tetragonal AlFeNi2C (P4/mmm); SevenNet-l3i5 (machine-learned potential); volume of the conventional unit cell (Z = 1): 53.53 Å³
zinc-blende GaAs (F-43m); GGA-PBEsol; volume of the conventional unit cell (Z = 4): 181.7 Å³
hexagonal molybdenum phosphide; GGA-PBE; volume of the conventional unit cell: 29.08 Å³; number of formula units Z: 1
orthorhombic Al4B4N7P (Pmm2); rev-vdW-DF2; volume of the conventional unit cell (16 atoms): 195.9 Å³; volume per atom: 12.25 Å³
hexagonal KPt4Cu (P-6m2); r²SCAN; volume of the conventional unit cell (Z = 1): 108.0 Å³
tetragonal Ti3Al5 (P4/mmm); EAM (force field); volume of the conventional unit cell (8 atoms): 137.3 Å³; volume per atom: 17.16 Å³
monoclinic Al3Te2S (Cm); HSEsol; volume of the conventional unit cell (24 atoms): 679.7 Å³
Hf5TiSn2 (I4/mmm); r²SCAN+SOC; volume of the conventional unit cell: 334.8 Å³; number of formula units Z: 2